DFT results

We ran DFT (r2SCAN) on BiMn3O8 (bismuth manganese oxide) [P4_332, no. 212] and found that its Curie temp. is 412 K, its mean-field ordering temperature is 548 K, its Curie–Weiss θ is 548 K, its spin stiffness D is 284 meV Å² and its exchange stiffness parameter is 6.0 pJ/m.
We ran DFT-PBEsol on B1 AsY and found that its elastic shear modulus is 55 GPa and its elastic modulus is 134 GPa.
We ran DFT (r2SCAN) on Fe2AlSi [P4/mmm] and found that its EFG V_zz (Si) is 1.25 ×10²¹ V/m² and its Si-site field-gradient asymmetry parameter is 0.00.
We ran DFT-PBEsol on HfC12 [Fm-3m] and found that its computed bandgap energy is 0.00 eV.